Calculated properties

| Compound | Symmetry | Case | Theory | Remark | Result |
|---|---|---|---|---|---|
| PtZnNd2O6 | P2_1/c, #14 | - | HSE06 | 4f moments left out | net moment 0.00 μB/atom |
| GdTlOSe | P4/nmm, #129 | - | r2SCAN+rVV10 shifted to the HSE06 gap | - | calculated onset above band gap 0.62 eV; onset of direct absorption at 10 per μm 2.46 eV; direct absorption at 589 nm 4.6 per μm; efficiency of an ideal solar cell 0.5 μm thick by direct absorption 17.1 % |
| LaVO2(IO3)4·H2O | P21 | - | r2SCAN shifted to the HSE06 gap | - | refractive index at 589 nm (nearly perpendicular to the ab plane) 2.01; refractive index at 589 nm (along b) 2.05; refractive index at 589 nm (at 8° from a) 2.08 |
| Sn2Ga2Sr3 | Immm, #71 | - | r2SCAN | - | mean Bader charge (Sr) 1.35 e; mean Bader charge (Ga) -0.65 e; mean Bader charge (Sn) -1.37 e |
| triclinic neodymium borate | - | T = 300 K | r2SCAN | - | lattice thermal conductivity 2.7 W/(m K); isotopically pure lattice thermal conductivity 2.7 W/(m K); lattice thermal conductivity in 100 nm grains 2.2 W/(m K); lattice thermal diffusivity 1.2 mm²/s; isochoric heat capacity 2.24 MJ/(m³ K); heat capacity weighted anharmonic linewidth percent of frequency 2.8 |
| InGa2As3 | Cc | - | r2SCAN+rVV10 | - | energy above hull 11 meV/atom; cohesive energy 3.38 eV/atom; density 5.47 g/cm³ |
| YBO2Se | Cmc2_1, #36 | Er atom occupying an Y lattice site (Er(Y)) | r2SCAN with HSE06 band edges | - | unpaired electrons outside 4f shells (charge +1) 1; unpaired electrons outside 4f shells (charge 0) 0.00 |
| Co5Y2B4 | Fmmm, #69 | - | r2SCAN+DMFT at 600 K with a fixed double counting | - | magnetic ions' share of the states at the poorer edge of the gap by DMFT, taken as 0 if there is no gap or a wide band sets it 0.00 %; mean lasting moment of the Co atoms by DMFT 0.10 μB |
| demicheleite-(Cl) (bismuth thiochloride) | - | - | r2SCAN shifted to the HSE06 gap with spin–orbit coupling | - | calculated onset above band gap 0.38 eV; onset of direct absorption at 10 per μm 2.91 eV; direct absorption at 589 nm 0.12 per μm; efficiency of an ideal solar cell 0.5 μm thick by direct absorption 14.6 % |
| M'-type gadolinium orthotantalate | - | - | r2SCAN | - | vibrational free energy (50 K) 66 meV/atom; vibrational free energy (100 K) 64 meV/atom; vibrational free energy (200 K) 54 meV/atom; vibrational free energy (298 K) 37 meV/atom; vibrational free energy (600 K) -52 meV/atom; vibrational free energy (1000 K) -226 meV/atom |
| RuTlBrCl6 | P1, #1 | - | r2SCAN+rVV10 | - | mean Bader charge (Tl) 0.79 e; mean Bader charge (Ru) 1.41 e; mean Bader charge (Br) 0.15 e; mean Bader charge (Cl) -0.39 e |
| KSb2Se4 | P-1, #2 | - | r2SCAN+rVV10 | - | elastic constant (C44) 23.0 GPa; elastic constant (C55) 8.2 GPa; elastic constant (C66) 12.7 GPa; elastic constant (C14) -1.8 GPa; elastic constant (C15) -2.7 GPa; elastic constant (C16) 10.9 GPa |
| RhMgF6 | P312, #149 | - | r2SCAN | - | vibrational free energy (50 K) 58 meV/atom; vibrational free energy (100 K) 56 meV/atom; vibrational free energy (200 K) 46 meV/atom; vibrational free energy (298 K) 28 meV/atom; vibrational free energy (600 K) -65 meV/atom; vibrational free energy (1000 K) -246 meV/atom |
| MnBrCl | C2/m, #12 | - | r2SCAN with spin–orbit coupling | - | magnetic anisotropy constant 0.13 MJ/m³; magnetic anisotropy energy 0.062 meV per magnetic atom |
| Tc2CoKO8 | P-3, #147 | - | r2SCAN+U | - | mean Bader charge (K) 0.89 e; mean Bader charge (Co) 1.48 e; mean Bader charge (Tc) 2.50 e; mean Bader charge (O) -0.92 e |
| NiNbGe | Pnma, #62 | - | r2SCAN | - | reflectance (450 nm) 50 %; reflectance (550 nm) 53 %; reflectance (633 nm) 51 %; reflectance (650 nm) 52 % |